{"compound": "triclinic Ag2C6Se5Sr4", "space_group": "P-1", "method": "r²SCAN+rVV10", "net magnetic moment μ [Bohr magnetons per atom]": 0.00}
{"compound": "trigonal CMoV", "space_group": "P3m1", "method": "PET-OMat-S (machine-learned potential)", "cell volume per atom [Å3/atom]": 11.8}
{"compound": "tetragonal CrF2O", "space_group": "I4_1/amd", "method": "r²SCAN+U", "remark": "the magnetic order is undecided", "site magnetic moment (max.) [Bohr magnetons]": 1.81, "saturation magnetic polarisation J_s [T]": 0.38, "Fermi-level spin polarization magnitude [%]": 100, "energy advantage of parallel spin alignment over the best alternative arrangement [meV per magnetic atom]": 0.4}
{"compound": "In2PSb", "space_group": "R3m", "system": "-1.5% uniaxial strain along [0001]", "method": "CHGNet 0.3.0 (machine-learned potential)", "cell volume per atom [Å3/atom]": 30.7}
{"compound": "zincblende cadmium(II) sulfide", "system": "(001) in-plane biaxial strain of -1.2%", "method": "GGA-PBEsol", "lowest zone-centre optic mode frequency (negative when imaginary) [1/cm]": 235.1, "mean phonon thermal conductivity κ_ph at a temperature of 300 K [W/m·K]": 14.83, "lattice thermal conductivity perpendicular to the c axis at room temperature [W/m·K]": 14.56, "κ_L along the c axis at room temperature [W/m·K]": 15.37, "mean phonon thermal conductivity κ_ph at room temperature, excluding phonon-isotope scattering [W/m·K]": 15.67, "experiment": "unstrained CdS (P63mc): thermal conductivity = 20 W/(m K) (300 K, approximate); unstrained CdS (greenockite, P63mc): thermal conductivity = 14 W/(m K) (in the basal plane); unstrained CdS (wurtzite, P63mc): thermal conductivity = 0.2 W/(cm K) (along c)"}
{"compound": "tetragonal MgO3Zn2", "space_group": "I-4m2", "method": "PET-MAD-S 1.6 (machine-learned potential)", "mean phonon thermal conductivity κ_ph at a temperature of 300 K [W/m·K]": 36.63, "lattice thermal conductivity perpendicular to the c axis at room temperature [W/m·K]": 41.33, "mean phonon thermal conductivity κ_ph at room temperature, excluding phonon-isotope scattering [W/m·K]": 39.72}
{"compound": "L12 ScGa3", "space_group": "Pm-3m", "method": "GGA-PBEsol", "bulk modulus K [GPa]": 84}
{"compound": "tetragonal Ba2CuO6U", "space_group": "I4/m", "method": "r²SCAN+rVV10", "ΔH_f [eV per atom]": -2.89}
{"compound": "LiNiMoCl6", "space_group": "P2221", "method": "r²SCAN+U+rVV10", "cell volume per atom [Å3/atom]": 21.8}
{"compound": "gallium(III) antimonide-I", "method": "GGA-PBEsol", "H_V (empirical estimate) [GPa]": 4.661, "polycrystalline longitudinal sound velocity [km/s]": 4.084, "transverse elastic wave velocity in the polycrystal [km/s]": 2.353, "Debye characteristic temperature from elastic data [K]": 254.6, "experiment": "hardness = 450 kgf/mm² (zincblende), longitudinal speed of sound = 4.3 km/s, transverse speed of sound = 2.52 km/s, Debye temperature = 269 K (zincblende, calorimetric, low-temperature limit)"}
{"compound": "BaMoO3Cl2", "space_group": "P1", "method": "r²SCAN+rVV10", "crystallographic density D_x [g/cc]": 4.15, "E_hull (compound itself excluded from the hull) [meV atom⁻¹]": 104, "cohesive energy [eV per atom]": 5.16}
{"compound": "KGdCuO3", "space_group": "C2/m", "method": "r²SCAN", "remark": "the magnetic order is undecided", "net magnetic moment μ [Bohr magnetons per atom]": 0.00}
{"compound": "trigonal CrIrLaO6", "space_group": "P312", "method": "r²SCAN+U", "ΔH_f [eV per atom]": -2.16}
{"compound": "AlBN2", "space_group": "Pmc21", "system": "(010) surface, 10.1 Å film", "method": "GGA-PBE", "surface formation energy [J/m^2]": 2.71}
{"compound": "trigonal MoNTa", "space_group": "P3m1", "method": "PET-OMat-S (machine-learned potential)", "lowest zone-centre optic mode frequency (negative when imaginary) [1/cm]": 81.13}
{"compound": "B1 potassium fluoride", "method": "GGA-PBEsol", "computed minimum direct band gap [eV]": 6.186, "experiment": "band gap = 10.8 eV"}